DFT results

| formula | symmetry | method | F_vib(50 K) [meV/atom] | F_vib(100 K) [meV/atom] | F_vib(200 K) [meV/atom] | F_vib(298 K) [meV/atom] | F_vib(600 K) [meV/atom] | F_vib(1000 K) [meV/atom] |
|---|---|---|---|---|---|---|---|---|
| Ba4Ir2O9 | #164 | r²SCAN | 50 | 47 | 32 | 8 | -103 | -309 |
| CaRuO4 | #60 | r²SCAN | 66 | 65 | 55 | 37 | -52 | -226 |
| CaGa2Al2 | #139 | r²SCAN | 34 | 31 | 14 | -14 | -141 | -369 |
| rubidium indium pyrophosphate (RbInP2O7) | #14 | r²SCAN | 86 | 84 | 73 | 56 | -30 | -194 |